Computed values

GdScSi (I4/mmm) by r²SCAN → reflectance at 450 nm 43 %, reflectance at 550 nm 49 %, reflectance at 633 nm 50 %, reflectance at 650 nm 50 %